Calculated properties

bismuth pyrotitanate (P31), gap: own, wavelength: 589, thickness: 500 / r²SCAN with independent particles and r²SCANh's gap / spread of the absorption onset energy E_onset between polarisations: 0.00 eV / optical absorption coefficient α at 589 nm: 0.00 per μm / photovoltaic efficiency limit for an absorber thickness of 500 nm: 0.4 % / IPA optical dielectric constant: 5.95 / Abbe number (ν_d): 15.3
TiPo3O8 (Ia-3), gap: HSE06, wavelength: 589, thickness: 500 / r²SCAN with independent particles and HSE06's gap / spread of the absorption onset energy E_onset between polarisations: 0.00 eV / optical absorption coefficient α at 589 nm: 0.00 per μm / photovoltaic efficiency limit for an absorber thickness of 500 nm: 0.0 % / IPA optical dielectric constant: 5.60 / Abbe number (ν_d): 20.0